Compound, Symmetry, Functional, Result
orthorhombic GaCoLa2, Cmcm, r²SCAN, bare conduction-electron plasma energy Ep 2.82 eV; smallest eigenvalue of the unscreened plasma frequency tensor 2.70 eV; lowest-energy plasmon 11.83 eV; localised surface plasmon Q factor (−ε1/ε2) for 633 nm light 0.18; fraction of incident sunlight absorbed by an opaque specimen 38 %; luminous transmittance T_lum for a 10 nm thin film 24 %
cubic Laves phase Al2Tm, -, r²SCAN, bare conduction-electron plasma energy Ep 4.07 eV; lowest-energy plasmon 15.05 eV; fraction of incident sunlight absorbed by an opaque specimen 39 %; luminous transmittance T_lum for a 10 nm thin film 12 %; avg. Im ε_inter for λ from 800 to 2500 nm 31
tetragonal Ta5BaO8, P4/m, r²SCAN, bare conduction-electron plasma energy Ep 2.42 eV; smallest eigenvalue of the unscreened plasma frequency tensor 2.11 eV; lowest-energy plasmon 0.82 eV; threshold photon energy ħω_ib for interband absorption 0.82 eV; transparency window width above the plasmon energy 0.01 eV; fraction of incident sunlight absorbed by an opaque specimen 69 %
tetragonal Au4AgBa2Si3, P-4m2, r²SCAN, bare conduction-electron plasma energy Ep 4.29 eV; smallest eigenvalue of the unscreened plasma frequency tensor 3.30 eV; lowest-energy plasmon 11.83 eV; fraction of incident sunlight absorbed by an opaque specimen 42 %; luminous transmittance T_lum for a 10 nm thin film 25 %; hyperbolic window width 0.00 eV